Calculations on trigonal AlLiS2 in No. 156 with r2SCAN meta-GGA yield a volume of the unit cell (Z = 1) of 79.12 Å³.
With r2SCAN+U, we obtain for tetragonal MnBa3O5 in No. 140 a unit cell volume (Z = 4) of 623.5 Å³ and a volume per atom of 17.32 Å³.
Calculations on cubic IrTaSi in No. 216 with r2SCAN meta-GGA yield a unit cell volume (Z = 4) of 207.6 Å³ and a volume per atom of 17.30 Å³.
With r2SCAN+SOC, we obtain for orthorhombic Sc3CAs in No. 63 a unit cell volume (Z = 4) of 346.5 Å³ and a volume per atom of 17.32 Å³.